Computed values

Task: estimate the r2SCAN meta-GGA result for tetragonal strontium palladium hydride Sr₂PdH₆ in I4/mmm.
Answer: elastic constant (C11) 121 GPa, elastic constant (C12) 35.9 GPa, elastic constant (C13) 32.0 GPa, elastic constant (C33) 90.8 GPa, elastic constant (C44) 43.7 GPa and elastic constant (C66) 33.8 GPa

Task: estimate the r2SCAN+rVV10 result for Sr₃BiN(110) deposited on MgB₇(011).
Answer: work of separation 1.43 J/m², shortest distance across 2.07 Å and interface dipole -3.19 eV

Task: estimate the r2SCAN meta-GGA result for orthorhombic LaYRhCu intermetallic in Amm2.
Answer: absorption of a small sphere in water (400 to 700 nm) 16 μm²/μm³ and absorption of a small sphere in water (700 to 1350 nm) 6.3 μm²/μm³

Q: What does r2SCAN+SOC give for monoclinic lithium calcium protactinium sulfide Li₃Ca₂PaS₆ in C2/m?
A: The valence spin splitting is 0.00 meV, the valence spin splitting coefficient α is 0.00 eV Å, the conduction spin splitting is 0.00 meV and the conduction spin splitting coefficient α is 0.00 eV Å.

Q: What does r2SCAN meta-GGA give for bismuth at the molybdenum position (11-fold site) in monoclinic MoAl₄ intermetallic in Cm (site fraction 1/6)?
A: The substitution energy is 4.05 eV.

Q: What does r2SCAN meta-GGA give for tetragonal rubidium silver fluoride Rb₃AgF₇ in P4/mbm?
A: The distance to the next valence band of its spin is 0.00 eV.

Q: What does r2SCAN meta-GGA give for tetragonal hafnium titanium nitride HfTiN₂ in P4/mmm?
A: The field gradient Vzz (Hf) is -2.02 ×10²¹ V/m², the field gradient's asymmetry (Hf) is 0.00, the quadrupole coupling size (Hf) is 165 MHz, the highest NQR line (Hf) is 35.3 MHz, the field gradient Vzz (Ti) is -0.49 ×10²¹ V/m² and the field gradient's asymmetry (Ti) is 0.00.

Task: estimate the r2SCAN+rVV10 result for monoclinic thallium lanthanum yttrium sulfide Tl₂LaYS₄ in P2/m.
Answer: calculated least direct gap with spin-orbit coupling 2.09 eV

Task: estimate the HSE06 hybrid DFT result for rhombohedral sodium osmium oxide NaOsO₃ in R-3.
Answer: magnetic moment 0.00 μB per atom

Q: What does r2SCAN meta-GGA give for tetragonal La₂AsBi in P4/mmm (at the lattice parameters of Y₂AsBi)?
A: The mean distance to the nearest neighbour is 3.043 Å and the mean distance from the La site to its 6 nearest neighbours is 3.044 Å.

Q: What does HSE06 hybrid DFT give for UOCl2 in Pbam?
A: The calculated band gap is 2.69 eV.

Q: What does r2SCAN meta-GGA give for GdB2C2 in P4/mbm?
A: The largest spin moment within a sphere is 7.00 μB, the mean spin splitting in the top 1 eV of filled states is 0.005 eV, the mean spin splitting in the bottom 1 eV of empty states is 0.018 eV, the largest spin polarisation of a current is 0.0 % and the best other order less best altermagnet is 2.6 meV per magnetic atom.